First-principles data

formula  space group  method  result
RbSnBr₂F  #11  r2SCAN+rVV10  Sn–F nearest-neighbor distance 2.05 Å; Rb–F nearest-neighbor distance 2.86 Å; Sn–Br nearest-neighbor distance 2.97 Å
NASICON-type CsHf₂(PO₄)₃  -  r2SCAN meta-GGA  P–O nearest-neighbor distance 1.53 Å; Hf–O nearest-neighbor distance 2.06 Å; Cs–O nearest-neighbor distance 3.07 Å
Ir2TiAl  I4/mmm  r2SCAN meta-GGA  Ir–Al nearest-neighbor distance 2.66 Å; Ir–Ti nearest-neighbor distance 2.66 Å
CuRh₃O₆  #146  r2SCAN+U  Cu–O nearest-neighbor distance 1.99 Å; Rh–O nearest-neighbor distance 2.00 Å
LiNpTi2O8  C2/m  r2SCAN meta-GGA  Ti–O nearest-neighbor distance 1.84 Å; Np–O nearest-neighbor distance 1.85 Å; Li–O nearest-neighbor distance 1.98 Å
CsBiCuCl₅  #15  r2SCAN+rVV10  Cu–Cl nearest-neighbor distance 2.29 Å; Bi–Cl nearest-neighbor distance 2.68 Å; Cs–Cl nearest-neighbor distance 3.33 Å
Rb₂MnV₂O₆Cl₂  #45  r2SCAN+U  V–O nearest-neighbor distance 1.62 Å; Mn–O nearest-neighbor distance 2.05 Å; Mn–Cl nearest-neighbor distance 2.55 Å; Rb–O nearest-neighbor distance 2.92 Å
CsRb2KSb2O5  Cm  r2SCAN meta-GGA  Sb–O nearest-neighbor distance 1.91 Å; K–O nearest-neighbor distance 2.65 Å; Rb–O nearest-neighbor distance 2.89 Å; Cs–O nearest-neighbor distance 3.07 Å
Y₈GeBi₃Te₄  #166  r2SCAN+rVV10  Y–Ge nearest-neighbor distance 2.91 Å; Y–Bi nearest-neighbor distance 3.07 Å; Y–Te nearest-neighbor distance 3.10 Å
Y₆TiBi₂  #189  r2SCAN+rVV10  Y–Ti nearest-neighbor distance 3.01 Å; Y–Bi nearest-neighbor distance 3.22 Å
Na₃HoI₆  #5  r2SCAN+rVV10  Ho–I nearest-neighbor distance 3.02 Å; Na–I nearest-neighbor distance 3.14 Å
Sc4C2TeS  P-6m2  r2SCAN meta-GGA  Sc–C nearest-neighbor distance 2.33 Å; Sc–S nearest-neighbor distance 2.66 Å; Sc–Te nearest-neighbor distance 2.97 Å
Sr₂Pd₃Bi₂  #12  r2SCAN+rVV10  Pd–Bi nearest-neighbor distance 2.78 Å; nearest-neighbour spacing d(Pd–Pd) 2.80 Å; Sr–Pd nearest-neighbor distance 3.18 Å
Cs3PSe4  Pnma  r2SCAN+rVV10  P–Se nearest-neighbor distance 2.20 Å; Cs–Se nearest-neighbor distance 3.53 Å
KPtAgH₆  #149  r2SCAN meta-GGA  Pt–H nearest-neighbor distance 1.65 Å; Ag–H nearest-neighbor distance 2.08 Å; K–H nearest-neighbor distance 2.59 Å
C₅H₇ClNO₄PZn  #14  r2SCAN+rVV10  H–O nearest-neighbor distance 1.00 Å; N–H nearest-neighbor distance 1.04 Å; H–C nearest-neighbor distance 1.08 Å; P–O nearest-neighbor distance 1.52 Å; Zn–O nearest-neighbor distance 1.91 Å; Zn–Cl nearest-neighbor distance 2.23 Å